DFT results

When Cu3Mg(OH)6Cl2 in P-3m1 is calculated with r2SCAN+U+rVV10, the site moments (Cu) is 0.72 μB and the site moments (O) is 0.06 μB.